Simulation summary

## RbGaO<sub>2</sub> [Pbca, No. 61]
DFT-r2SCAN results
crystal density: 4.80 g/cm^3
energy above the convex hull of competing phases: -84 meV per atom
atomisation energy per atom: 4.33 eV atom⁻¹

## Ta<sub>5</sub>W<sub>4</sub>Cu [P4/mmm, No. 123]
DFT-r2SCAN results
bandwidth of hyperbolic dispersion: 0.00 eV
average imaginary part of the interband relative permittivity (800–2500 nm): 46

## MgMn<sub>2</sub>(PO<sub>4</sub>)<sub>2</sub> [P-1, No. 2], at 300 K
r2SCAN+U results
upper cut-off frequency enclosing 50% of the integrated spectral thermal conductivity κ(ω): 65 cm⁻¹
upper cut-off frequency enclosing 90% of the integrated spectral thermal conductivity κ(ω): 183 cm⁻¹

## PdBr<sub>2</sub> (palladium bromide) [C2/c, No. 15]
r2SCAN+rVV10 results
C<sub>11</sub>: 30.8 GPa
C<sub>12</sub>: 6.5 GPa
C<sub>13</sub>: 10.5 GPa
C<sub>22</sub>: 22.9 GPa
C<sub>23</sub>: 12.0 GPa
C<sub>33</sub>: 43.6 GPa